Computed values

We ran r²SCAN with HSE06 band edges on a Li substitutional on Zn in RbNaZn$_2$P$_2$ (rubidium sodium zinc phosphide) in P$\bar{3}$m1 (in the growth environment that most promotes this defect) (remark: further charges may be stable) and found that its formation energy with the Fermi level at midgap is 0.51 eV.
When hydrogen in an interstitial position (H_i) in YCuW2O8 in P-1 (at the allowed chemical potentials that minimize its formation energy) is calculated with r²SCAN with HSE06 band edges, the formation energy with the Fermi level at midgap is 1.11 eV.
We ran r²SCAN with HSE06 band edges on a Sb substitutional on Te in MgGeTeO$_6$ in P$\bar{3}$1c (μ$_i$ fixed by the host's decomposition phases) (remark: further charges may be stable) and found that its formation energy with the Fermi level at midgap is 1.40 eV.
When a Sn substitutional on In in wurtzite indium(III) arsenide in P6$_3$mc (in the growth environment that most promotes this defect) is calculated with r²SCAN+rVV10 with HSE06 band edges, the formation energy with the Fermi level at midgap is -0.17 eV.
When a vacant Si site in Be$_2$GeSiP$_4$ in I$\bar{4}$ (in the growth environment that most promotes this defect) is calculated with r²SCAN with HSE06 band edges, the formation energy with the Fermi level at midgap is 2.23 eV.
We ran r²SCAN+rVV10 with HSE06 band edges on a S interstitial in Ba$_4$SeS$_3$ in Cmmm (in the growth environment that most promotes this defect) and found that its formation energy with the Fermi level at midgap is 1.33 eV.
We ran r²SCAN with HSE06 band edges on an Y antisite on the In site in YMgInS$_4$ (yttrium magnesium indium sulfide) in Imma (in the growth environment that most promotes this defect) and found that its formation energy with the Fermi level at midgap is 0.61 eV.
We ran r²SCAN with HSE06 band edges on a vacant Ge site in skutterudite Co$_2$Ge$_3$S$_3$ (Wyckoff site 18f, x = 0.01, y = 0.84, z = 0.34, optimal growth conditions for forming this defect) (remark: further charges may be stable) and found that its formation energy with the Fermi level at midgap is 1.17 eV.
When a Bi antisite on the Zn site in intermetallic Ba$_2$ZnBi$_2$ in Ibam (in the growth environment that most promotes this defect) is calculated with r²SCAN+rVV10 with HSE06 band edges, the formation energy with the Fermi level at midgap is 1.46 eV.
When C on Sb's site in CdGaSbS in R3m (in the growth that favours it most) is calculated with r²SCAN+rVV10 with HSE06 band edges, the formation energy with the Fermi level at midgap is 2.05 eV.
We ran r²SCAN+rVV10 with HSE06 band edges on a N substitutional on P in CdSbP in C2 (in the growth environment that most promotes this defect) and found that its formation energy with the Fermi level at midgap is 2.10 eV.
When a Li substitutional on Mg in MgZn$_3$Se$_4$ (magnesium zinc selenide) in P$\bar{4}$3m (in the growth environment that most promotes this defect) is calculated with r²SCAN with HSE06 band edges (remark: further charges may be stable), the formation energy with the Fermi level at midgap is 0.05 eV.
We ran r²SCAN+rVV10 with HSE06 band edges on interstitial H in RbPaS3 in Pm-3m (in the growth that favours it most) and found that its formation energy with the Fermi level at midgap is 1.24 eV.
We ran r²SCAN+rVV10 with HSE06 band edges on an As antisite on the Li site in KLi$_2$AsSe$_4$ in I$\bar{4}$2m (in the growth environment that most promotes this defect) (remark: further charges may be stable) and found that its formation energy with the Fermi level at midgap is 1.49 eV.
When a vacant Al site in Ca$_4$Al$_2$Si$_2$O$_{11}$ in C2 (in the growth environment that most promotes this defect) is calculated with r²SCAN with HSE06 band edges (remark: further charges may be stable), the formation energy with the Fermi level at midgap is 0.08 eV.
We ran r²SCAN with HSE06 band edges on a F substitutional on O in SrLaInO$_4$ (strontium lanthanum indium oxide) in Pca2$_1$ (Wyckoff 4a (0.17, 0.78, 0.08), at the chemical potential limit that most favors the defect) (remark: further charges may be stable) and found that its formation energy with the Fermi level at midgap is 0.27 eV.